Compound; Symmetry; System; Method; Remark; Surface formation energy [J m-2]
Zr6NiAl2; P-62m; (10-10) surface, ending in Zr over Al; r²SCAN; -; 1.89
orthorhombic CsK2Cl3(010) slab; Immm, no. 71; 13.1 Å film; vdW-DF-C09; doubtful: it includes the strain energy of another functional's geometry; 0.23
hexagonal Na3Sr3GaP4(11-21) slab; P63mc, no. 186; -; r²SCAN+rVV10; -; 0.82
tetragonal Y3ScAg2(101) slab; P4/mmm, no. 123; 6.8 Å film; GGA-PBEsol; -; 1.20
monoclinic ZrMoO4(110) slab; P2/c, no. 13; -; r²SCAN+U+rVV10; -; 1.48
monoclinic Co7Ge3(31-2) slab; C2/m, no. 12; -; r²SCAN; -; 1.42
monoclinic HfZrO(110) slab; P21/c, no. 14; -; r²SCAN; -; 2.10
tetragonal GeSe2(101) slab; I-42d, no. 122; -; r²SCAN; -; 0.42